Computed values

Calculations on WIn2O6 (space group P2/c, no. 13) with r2SCAN shifted to the HSE06 gap yield a refractive index at long wavelengths of 2.15, an electronic permittivity of 4.60, a refractive index at 589 nm of 2.21, a birefringence at long wavelengths of 0.093, a birefringence at 589 nm of 0.109 and a Abbe number of 24. With r2SCAN+rVV10, we obtain for C8H32N4O16P4 (space group P-1, no. 2) a hole mass (along [10−1]) of 6.6 m_e and a hole mass (at 20° from [101]) of 26 m_e.